| Formula | Space group | Case | Method | Remark | Result |
|---|---|---|---|---|---|
| triclinic LiBeBO<sub>3</sub> | P-1 | holes | HSE06 + SOC | The holes are so heavy that they may hop rather than move in bands, which the calculation assumes | thermoelectric power at 300 K and a carrier density of 1e+18 cm⁻³ 787 μV/K; thermoelectric power at 300 K and a carrier density of 1e+19 cm⁻³ 588 μV/K; thermoelectric power at 300 K and a carrier density of 1e+20 cm⁻³ 390 μV/K; thermoelectric power at 300 K and a carrier density of 1e+21 cm⁻³ 197 μV/K |
| hexagonal ordered ZrSb<sub>0.5</sub>P<sub>0.5</sub> | P6<sub>3</sub>/mmc | holes | HSE06 + SOC | - | thermoelectric power at 300 K and a carrier density of 1e+18 cm⁻³ -23 μV/K; thermoelectric power at 300 K and a carrier density of 1e+19 cm⁻³ -23 μV/K; thermoelectric power at 300 K and a carrier density of 1e+20 cm⁻³ -23 μV/K; thermoelectric power at 300 K and a carrier density of 1e+21 cm⁻³ 10 μV/K |
| monoclinic Al<sub>7</sub>BN<sub>8</sub> | Cm | holes | r2SCAN + SOC | - | thermoelectric power at 300 K and a carrier density of 1e+18 cm⁻³ 566 μV/K; thermoelectric power at 300 K and a carrier density of 1e+19 cm⁻³ 369 μV/K; thermoelectric power at 300 K and a carrier density of 1e+20 cm⁻³ 184 μV/K; thermoelectric power at 300 K and a carrier density of 1e+21 cm⁻³ 88 μV/K |
| Ni2In-type strontium fluoride | - | electrons | HSE06 + SOC | - | thermoelectric power at 300 K and a carrier density of 1e+18 cm⁻³ -408 μV/K; thermoelectric power at 300 K and a carrier density of 1e+19 cm⁻³ -217 μV/K; thermoelectric power at 300 K and a carrier density of 1e+20 cm⁻³ -71 μV/K |
| GeSb2Te4 | R3m | holes | HSE06 + SOC | - | thermoelectric power at 300 K and a carrier density of 1e+18 cm⁻³ 20 μV/K; thermoelectric power at 300 K and a carrier density of 1e+19 cm⁻³ 51 μV/K; thermoelectric power at 300 K and a carrier density of 1e+20 cm⁻³ 51 μV/K; thermoelectric power at 300 K and a carrier density of 1e+21 cm⁻³ 16 μV/K |
| Sr3WO6 | Cc | holes | HSE06 | The holes are so heavy that they may hop rather than move in bands, which the calculation assumes | thermoelectric power at 300 K and a carrier density of 1e+18 cm⁻³ 732 μV/K; thermoelectric power at 300 K and a carrier density of 1e+19 cm⁻³ 534 μV/K; thermoelectric power at 300 K and a carrier density of 1e+20 cm⁻³ 334 μV/K; thermoelectric power at 300 K and a carrier density of 1e+21 cm⁻³ 127 μV/K |
| rhombohedral Al<sub>3</sub>O<sub>3</sub>(PO<sub>4</sub>) | R3m | electrons | r2SCAN + SOC | - | thermoelectric power at 300 K and a carrier density of 1e+18 cm⁻³ -387 μV/K; thermoelectric power at 300 K and a carrier density of 1e+19 cm⁻³ -198 μV/K; thermoelectric power at 300 K and a carrier density of 1e+20 cm⁻³ -60 μV/K |
| orthorhombic Y2W3O12 | Pbcn | electrons | r2SCAN + SOC | - | thermoelectric power at 300 K and a carrier density of 1e+18 cm⁻³ -605 μV/K; thermoelectric power at 300 K and a carrier density of 1e+19 cm⁻³ -407 μV/K; thermoelectric power at 300 K and a carrier density of 1e+20 cm⁻³ -210 μV/K |